DFT (r2SCAN) gives C_i^× in BaPt2InSn in P-1 (30-atom cell) a largest shift of a host atom of 0.487 Å.

DFT (r2SCAN) predicts that Pd5Pt2Cu5 in C2/m has a permittivity at 633 nm (ε1) of -11 and a permittivity at 633 nm (ε2) of 20.

DFT (r2SCAN) predicts that Zr2GaP in R-3m has a density of states within about 0.2 eV of the Fermi level of 0.241 states/eV per atom, a mean Fermi velocity of 3.887 10⁵ m/s, a Drude plasma energy (mean over directions) of 1.899 eV, a Drude plasma energy (in the basal plane) of 1.980 eV, a Drude plasma energy (along c) of 1.725 eV and a resistivity times mean free path, ρλ (mean over directions) of 60.13 10⁻¹⁶ Ω m².

Meep, on r2SCAN with the gap of HSE06 gives MnAl2Si in P42/mnm a wire-grid extinction ratio at 365 nm of 41.6 dB and a wire-grid transmittance at 365 nm of 61 %.

r2SCAN+U gives U5O12Cl in Pmma a sizes of spin moments (with spin-orbit coupling, U) of 0.82 μB.

Tersoff (force field) gives ordered Ge0.875Si0.125 in P-4m2 (-2.4% biaxial strain in the (001) plane) an energy relative to the unstrained cell of 12.84 meV/atom and a mean in-plane stress, positive in tension of -3.941 GPa.

hybrid DFT (HSE06) gives Ce on Ta's site in amorphous Ta2O5 (mean over sites) (remark: this method missed its lab check; a learned potential made the glass) a vertical level above valence band (charge 0 to -1) of 2.74 eV, a vertical level below conduction band (charge 0 to -1) of 2.14 eV, a vertical level above valence band (charge -1 to -2) of 4.49 eV, a vertical level below conduction band (charge -1 to -2) of 0.39 eV, a vertical level above valence band (charge -2 to -1) of 2.04 eV and a vertical level below conduction band (charge -2 to -1) of 2.84 eV.

DFT (r2SCAN) predicts that Au substituting for Al in Al2O3 in Pbcn (1 in 16) has a substitution energy of 10.3 eV.

DFT (r2SCAN) predicts that Mg2AuBi in P4/mmm has a field gradient Vzz (Mg) of 0.66 ×10²¹ V/m², a field gradient's asymmetry (Mg) of 0.00, a quadrupole coupling size (Mg) of 3.17 MHz, a highest NQR line (Mg) of 0.952 MHz, a field gradient Vzz (Bi) of -22.0 ×10²¹ V/m² and a field gradient's asymmetry (Bi) of 0.00.

DFT (r2SCAN) gives MnFe in Pmmn a field gradient Vzz (Mn) of -1.11 ×10²¹ V/m², a field gradient's asymmetry (Mn) of 0.57, a quadrupole coupling size (Mn) of 8.84 MHz, a highest NQR line (Mn) of 2.51 MHz, a field gradient Vzz (Fe) of 4.21 ×10²¹ V/m² and a field gradient's asymmetry (Fe) of 0.38.

DFT (r2SCAN) gives Ti4TaIr5 in P4/mmm an absorption of a small sphere in water (400 to 700 nm) of 8.1 μm²/μm³ and an absorption of a small sphere in water (700 to 1350 nm) of 5.5 μm²/μm³.

DFT (r2SCAN) predicts that La2Cu2O2TeSe in P4mm has an electronic permittivity of 7.58, an ionic permittivity of 12.0, a refractive index of 2.75, a birefringence of 0.209, a reflectance below the gap of 0.218 and an electronic polarisability of 25.3 Å³ per formula unit.